Computed values

Formula	Symmetry	System	Method	Remark	Result
Zr₂CoCu intermetallic	#11	-	DFT-r2SCAN	-	G 34.5 GPa; modulus of elasticity 94.8 GPa; Poisson coefficient 0.37; crystal density 7.50 g/cm3; K 123 GPa; universal elastic anisotropy (AU) 3.3
Cu₂HgSiTeS₃	#8	-	DFT-r2SCAN	-	E_above_hull 91 meV/atom; atomization energy per atom 3.38 eV per atom; crystal density 5.66 g/cm3; ΔEf with SOC -0.377 eV per atom
NaAg2PO4	I-42m	-	DFT-r2SCAN	-	effective mass of holes in the a–b plane 0.78 m_e; m*h,∥c 2.5 m_e
CeOF	#129	-	r2SCAN+U	-	E_above_hull 0.0 meV/atom; crystal density 6.19 g/cm3
Ni₂SeS	#35	-	DFT-r2SCAN	-	formation energy per atom -0.33 eV per atom
SrThS3	Pnma	-	r2SCAN+rVV10	-	conduction-band effective mass along c 0.90 m_e; electron mass parallel to the b-axis 1.0 m_e; a-axis electron effective mass 2.1 m_e
trigonal HfSe₂(0001)/orthorhombic V₂MoO₈(010) stack	-	-	r2SCAN+rVV10 with HSE06 band edges	-	valence band offset of HfSe₂ with respect to V₂MoO₈ 1.78 eV; conduction band offset of HfSe₂ with respect to V₂MoO₈ 0.83 eV
Sc4Pd5Zn	P4/mmm	-	DFT-r2SCAN	-	ωp 5.22 eV; RMS Fermi velocity 5.92 ×10⁵ m/s; λ × ρ0 11.2 ×10⁻¹⁶ Ω m²; lowest plasma frequency ωp 4.27 eV; ωp,max 5.64 eV; ρλ product along the best axis 10.1 ×10⁻¹⁶ Ω m²
rubidium potassium beryllium hydride RbKBeH₄	#63	-	DFT-r2SCAN	-	formation energy per atom -0.33 eV per atom
calcium platinum oxide CaPt₂O₆	#162	-	DFT-r2SCAN	-	Curie point Tc 244 K; MFA critical temperature Tc 387 K; asymptotic Curie temperature 387 K; bandwidth of spin-wave excitations 390 meV
barium platinum silver antimonide BaPtAgSb₂	#129	-	r2SCAN+rVV10	-	⟨V_Bader⟩(Ba) 26.1 Å³; ⟨V_Bader⟩(Pt) 25.4 Å³; ⟨V_Bader⟩(Ag) 22.4 Å³; ⟨V_Bader⟩(Sb) 26.1 Å³
rhodium bismuth telluride Rh₃Bi₂Te₂	#14	-	DFT-r2SCAN	-	density of states at the Fermi level 0.76 per eV per atom
Ag₂Ga₂Te₃S	#5	point defect v_{Ag}⁰	r2SCAN+rVV10	-	change in net magnetic moment per vacancy 0.00 μB
PtNi2	P-3m1	-	DFT-PBEsol	doubtful	magnetocrystalline anisotropy energy (positive for an easy axis) 0.204 meV/atom; magnetocrystalline anisotropy constant K (K > 0 for an easy axis) 2.665 MJ/m³
YCuSn intermetallic	#186	-	DFT-r2SCAN	-	ε1 at 633 nm 11; dielectric loss factor ε″ at 633 nm wavelength 39
Nb₃B₂As	#194	-	DFT-r2SCAN	-	unscreened intraband plasma energy 3.31 eV; minimum unscreened ħω_p over polarizations 2.36 eV; lowest bulk plasmon energy 21.48 eV; solar-weighted absorptance of an optically thick sample 46 %; luminous transmittance of a 10 nm thick film 22 %; width of the energy range where the principal components of Re ε differ in sign 0.00 eV
lanthanum nickel iridium oxide La₂NiIrO₆	#14	-	DFT-HSE06	-	calculated smallest direct gap 1.42 eV
triclinic NbS₃	-	point defect P_{S}, site 2i at 0.04 0.13 0.84	r2SCAN+rVV10 with HSE06 band edges	-	unpaired-electron count n_unp at a net charge of +1 0.00; unpaired-electron count n_unp at a net charge of 0 1; unpaired-electron count n_unp at a net charge of -1 0.00
MnSbSe2	P21/m	-	r2SCAN+rVV10	-	ωp 1.51 eV; RMS Fermi velocity 2.56 ×10⁵ m/s; λ × ρ0 62.3 ×10⁻¹⁶ Ω m²; lowest plasma frequency ωp 0.92 eV; ωp,max 2.03 eV; ρλ product along the best axis 42.1 ×10⁻¹⁶ Ω m²
SiGeO₄	#1	+1% biaxial strain in the (100) plane	DFT-r2SCAN	without LO-TO splitting	top zone-centre optical mode 1117 cm⁻¹
Ag₂TcBr₄F₂	#2	-	r2SCAN+rVV10 shifted to the HSE06 gap	-	static refractive index n(0) 2.22; high-frequency dielectric constant 4.92; index of refraction at 589 nm 2.41; long-wavelength Δn 0.236; birefringence at 589 nm 0.403; threshold energy for direct absorption of 1 per micrometer 2.46 eV
VFe₃Ni₄ intermetallic	#139	-	DFT-r2SCAN	-	magnitude of the Ni quadrupole coupling constant 4.87 MHz; max. NQR freq. (Ni) 2.44 MHz
BaCu₆Ge₂S₈	#57	point defect F_{S}, site 4d at 0.42 0.77 0.25, in the growth that favours it most	r2SCAN with HSE06 band edges	-	formation energy at the VBM for charge state +1 0.40 eV; formation energy at the VBM for charge state 0 2.10 eV; formation energy at the VBM for charge state -1 2.61 eV
Ca₂SnBi₂ intermetallic	#194	-	r2SCAN+rVV10	-	total DOS at the Fermi energy calculated with SOC 0.14 per eV per atom
Zr2TiGeO8	Cmm2	N substituting for O (site 1 of 4), 1 in 16	DFT-r2SCAN	-	unit-cell parameter a 6.611 Å; cell length b 6.648 Å; unit-cell edge length c 6.236 Å; mean dopant–neighbour distance over the 3 closest atoms 2.071 Å; relative change in mean atomic volume 0.549 %
SrPd₄Au₈ intermetallic	#139	-	DFT-r2SCAN	-	electron occupation of the 4d subshell per palladium atom 9.4; barycentre of the filled part of the Pd 4d band referenced to the Fermi energy -2.38 eV; electron occupation of the 5d subshell per gold atom 9.8; barycentre of the filled part of the Au 5d band referenced to the Fermi energy -3.98 eV
NbMo2Ru	Ama2	-	DFT-PBEsol	-	lowest optical phonon frequency at Γ (imaginary shown as negative) 49.68 cm⁻¹
CaMgAg₂ intermetallic	#166	-	DFT-r2SCAN	-	calculated band gap 0.00 eV
CaNiP₂O₇	#2	-	r2SCAN+U	-	single-axis rms displacement u_rms (Ca, 0 K) 0.053 Å; single-axis rms displacement u_rms (Ni, 0 K) 0.041 Å; single-axis rms displacement u_rms (P, 0 K) 0.039 Å; single-axis rms displacement u_rms (O, 0 K) 0.057 Å
Al2S3	I41/amd	-	r2SCAN shifted to the HSE06 gap	-	calculated excess of the optical onset over the energy gap 1.36 eV; threshold energy for direct absorption of 10 per micrometer 5.01 eV; direct-transition absorption coefficient α(589 nm) 0.00 per μm; photovoltaic efficiency limit of a 0.5 μm film from direct optical transitions 0.9 %
BaSi₄O₉	#188	point defect Siᵢ	r2SCAN with HSE06 band edges	-	trap level Et − Ev (0/-) 4.99 eV; trap depth Ec − Et (0/-) 1.20 eV; trap level Et − Ev (-/2-) 5.10 eV; trap depth Ec − Et (-/2-) 1.09 eV
Mg₃WPt₁₂ intermetallic	#123	point defect v_{Pt}⁰ (site 2 of 5), 32-atom cell	DFT-r2SCAN	-	density of states within about 0.4 eV of the Fermi energy 0.644 states/eV per atom